Simulation summary

Compound  Space group  Functional  Maximum co-polarised NLO coefficient d in the static limit [pm/V]  Static Kurtz–Perry effective NLO coefficient d_KP [pm/V]
LiBiTi2O6  R3  r2SCAN, static, by perturbation theory  27.71  16.73
monoclinic Tl₄GeS₄  Cc  r2SCAN, static, by perturbation theory  25.03  12.78